Computed values

crystal & space group & method & bulk modulus [GPa] & observed \\
\hline
Li$_3$Pd$_5$ & No. 65 & r²SCAN & 89 & - \\
LaMgZr$_2$ & No. 99 & r²SCAN & 53 & - \\
TaFeRhPt & No. 47 & r²SCAN & 247 & - \\
Ta$_4$Nb$_4$Rh & No. 139 & r²SCAN & 205 & - \\
dichromium carbide & No. 58 & r²SCAN & 127 & - \\
V$_4$InGeC$_2$ & No. 187 & r²SCAN & 182 & - \\
InReO$_4$ & No. 109 & r²SCAN & 217 & - \\
Hf$_4$AlC$_2$ & No. 63 & r²SCAN & 168 & - \\
indium(III) nitride & No. 136 & r2SCAN+rVV10 & 133 & InN (wurtzite, P63mc): bulk modulus = 125 GPa (X-ray diffraction) \\
cubic potassium hexafluoroaluminate & - & r²SCAN & 46 & - \\
YPaO$_4$ & No. 141 & r²SCAN & 210 & - \\
KLaHf$_2$O$_6$ & No. 123 & r²SCAN & 183 & - \\